DFT results

Within r2SCAN meta-GGA, RbAu5 (P6/mmm) is found to have a magnetization M of 0.00 μB/atom.
Within r2SCAN meta-GGA, KAuCl2 (R-3m) is found to have a lowest ω_opt(Γ) (< 0 if imaginary) of 79.89 cm⁻¹.
Within r2SCAN meta-GGA, Ca3Pd7Ga4 (C2/m) is found to have a worst-axis ρ_0λ of 45.2 ×10⁻¹⁶ Ω m².
Within r2SCAN meta-GGA, a small electron polaron in NaP (sodium monophosphide) (P2_12_12_1) (remark: no self-trapped carrier was found) is found to have a self-trapping energy of 0.00 eV.
Within r2SCAN meta-GGA, Nb4ZnC2 (Cmcm) is found to have a modulus of rigidity of 112 GPa, a Young's modulus of 288 GPa, a Poisson's coefficient ν of 0.28, a ρ of 7.88 g/cm3, a bulk modulus of 219 GPa and a universal anisotropy index A^U of 0.49.
Within r2SCAN meta-GGA, La2ScIn2 (Immm) is found to have a formation energy of -0.50 eV per atom.
3R-zirconium dichloride was studied in r2SCAN+rVV10, where its first-neighbor distance r(Zr–Cl) equals 2.60 angstrom.
Within r2SCAN meta-GGA, LaPt2Al2 (I4/mmm) (remark: metallic, and in good metals electrons carry most of the heat) is found to have a carrier thermal conductivity at 300 K according to the Wiedemann–Franz law of 33 W m⁻¹ K⁻¹, a bulk/shear modulus ratio of 5.19, a longitudinal sound velocity of 3.97 km s⁻¹, a shear-wave speed c_s of 1.55 km s⁻¹, an average sound velocity of 1.76 km s⁻¹, a θ_D of 194 K and a minimal lattice thermal conductivity (k_min) of 0.54 W m⁻¹ K⁻¹.